* SnSb2Te4(0001) (R-3m) on top of ScAl3N4(010) (Cm) [wurtzite (11-20)]: r2SCAN+rVV10 W_sep 0.47 J/m², shortest interatomic distance across the interface 2.93 Å, interface dipole barrier 0.04 eV
* Pm-3m LiTl(100) on Cmc21 Rb2Se3(010): r2SCAN+rVV10 (remark: this method failed a lab check: work of separation) W_sep 1.06 J/m²
* InS(010) (Pnnm) on top of Si2N2O(110) (Cmc2_1): r2SCAN+rVV10 W_sep 1.24 J/m², shortest interatomic distance across the interface 2.17 Å, interface dipole barrier 0.133 eV
* Ba(110) deposited on N-terminated Ta2N(−12−11) (ε-Fe2N structure): r2SCAN+rVV10 W_sep 1.59 J/m², work of adhesion (limited to the metal's work of cohesion) 0.80 J/m², θ_c 0 °, interface spacing 1.79 Å
* Pd3Sn(111) (Pm-3m) on top of ZnPtF6(01-12) (R-3): r2SCAN+rVV10 (remark: this method failed a lab check: work of separation) W_sep 0.574 J/m²
* Cu(001) deposited on Sb2O3(100) (valentinite structure): r2SCAN+rVV10 (remark: this method failed a lab check: a work of adhesion's change between two substrates) W_sep 0.540 J/m², work of adhesion (limited to the metal's work of cohesion) 0.536 J/m², θ_c 137 °
* Fm-3m Al(111) on P-3m1 La2O2Se(0001), fit 3: r2SCAN+rVV10 (remark: this method failed a lab check: work of separation) W_sep 1.00 J/m²
* Cu2SiSe3(010) (Cc) on top of BaTiO3(11-20) (R3m): r2SCAN+rVV10 W_sep 1.34 J/m², shortest interatomic distance across the interface 1.66 Å, interface dipole barrier 1.69 eV
* NiAl(110) deposited on W2C(111) (ζ-Fe2N structure): r2SCAN+rVV10 W_sep 3.01 J/m², work of adhesion (limited to the metal's work of cohesion) 3.01 J/m², interface spacing 1.78 Å
* Ti(0001) deposited on CoSi2(110) (fluorite structure): r2SCAN+rVV10 (remark: this method failed its lab check) W_sep 4.78 J/m², work of adhesion (limited to the metal's work of cohesion) 4.78 J/m², θ_c 9 °
* P6/mmm MgB2(10-11) on R3c BiFeO3(11-20): r2SCAN+rVV10 (remark: this method failed a lab check: work of separation) W_sep 2.67 J/m²
* Pb(111) deposited on NbSi2(0001) (C40 structure): r2SCAN+rVV10 W_sep 1.70 J/m², work of adhesion (limited to the metal's work of cohesion) 0.93 J/m², θ_c 0 °, interface spacing 2.48 Å